With r2SCAN meta-GGA, we obtain for monoclinic Ba3In3Mg (#12) a Ba 5p electron count per atom (filled states) of 6.0, a mean energy of the filled barium 5p states measured from the Fermi level of -14.14 eV, an In 5s electron count per atom (filled states) of 1.5, a mean energy of the filled indium 5s states measured from the Fermi level of -5.18 eV, an In 5p electron count per atom (filled states) of 3.0 and a mean energy of the filled indium 5p states measured from the Fermi level of -1.24 eV.
Calculations on tetragonal Ag3Al4SiSr2 (#115) with r2SCAN meta-GGA yield a density of 4.91 g/cm^3.
Calculations on cubic AuMoTa2 (#225) with BEEF-vdW yield a lowest zone-centre optic mode frequency (negative when imaginary) of 115.5 cm^-1.
Calculations on monoclinic As2O8W (#12) with r2SCAN+rVV10 yield an E_above_hull of 69 meV atom⁻¹, a crystal binding energy relative to isolated atoms of 4.97 eV/atom, a density of 5.31 g/cm^3 and a formation energy with SOC of -1.576 eV/atom.